At the r²SCAN level, cubic NaAg3TiS4 [P-43m] shows an abs(C_Q) for S of 4.69 MHz and a position of the highest-frequency peak in the sulfur NQR spectrum of 2.34 MHz.
According to r2SCAN+U, trigonal NaBaMoF6 [P312] has an abs(C_Q) for Ba of 24.6 MHz, a position of the highest-frequency peak in the barium NQR spectrum of 12.3 MHz, a V_zz(Mo) of 0.70 ×10²¹ V/m², a Mo quadrupolar asymmetry parameter η_Q of 0.00, an abs(C_Q) for Mo of 0.372 MHz and a position of the highest-frequency peak in the molybdenum NQR spectrum of 0.111 MHz.
At the r²SCAN level, orthorhombic ZnCrSnS4 [Imma] shows an abs(C_Q) for Cr of 2.32 MHz, a position of the highest-frequency peak in the chromium NQR spectrum of 1.34 MHz, a V_zz(Sn) of -1.74 ×10²¹ V/m² and a Sn quadrupolar asymmetry parameter η_Q of 0.34.
At the r2SCAN+rVV10 level, orthorhombic Rb2HgBr3Cl [Immm] shows an abs(C_Q) for Cl of 25.9 MHz and a position of the highest-frequency peak in the chlorine NQR spectrum of 13.0 MHz.